First-principles data

Rh3ZnAl2 [P4/mmm] was studied in r²SCAN, where its net moment equals 0.00 μB/atom. a-Ga26Ge12Te62 was studied in r2SCAN+rVV10 (remark: a learned potential made the glass), where its electronic dielectric constant equals 11.9 and its static dielectric constant equals 18.4. K2Pb2Se3 [C2/m] was studied in GGA-PBEsol, where its lowest optical phonon at the zone centre (negative if imaginary) equals 44.79 cm⁻¹, its mean electronic relative permittivity equals 7.001 and its long-wavelength refractive index (mean over directions) equals 2.646. Lu6In2N [Fm-3m] was studied in r²SCAN (remark: without LO-TO splitting), where its top optical phonon equals 368 cm-1. Within r2SCAN+DMFT at 600 K with a fixed double counting, paramagnetic, YMnB2 [Pnma] (double counting: fixed, kelvin: 600) is found to have a paramagnet's gap by DMFT of 0.0 eV, a paramagnet's largest lasting local moment along one axis by DMFT of 1.03 μB and a largest instantaneous local moment along one axis by DMFT of 2.26 μB. Within r²SCAN, FeNi2Rh [I4/mmm] is found to have a mean interband ε2 from 800 to 2500 nm of 42. Rb4IrO4 [C2/m] (constrained to the Cs4IrO4 lattice) was studied in r²SCAN, where its lowest optical phonon at the zone centre (negative if imaginary) equals 56.74 cm⁻¹. ordered Hf0.5Zr2.5N2 [R-3m] was studied in r²SCAN, where its energy of formation equals -1.59 eV/atom. Within r²SCAN, NiIrPt [P4mm] is found to have a states at the Fermi level of 0.75 per eV per atom. Ba2Pd4InAs3 [P-4m2] was studied in r²SCAN, where its energy of formation equals -0.80 eV/atom. Ba2PtSi [R3m] was studied in r2SCAN+rVV10, where its reflectance (450 nm) equals 39 %, its reflectance (550 nm) equals 46 %, its reflectance (633 nm) equals 54 % and its reflectance (650 nm) equals 55 %. Within HSE, a nitrogen-on-zinc antisite defect in Mg2ZnN2 [I4/mmm] is found to have a transition level above valence band (+3/+1) of 0.38 eV and a transition level below conduction band (+3/+1) of 0.95 eV.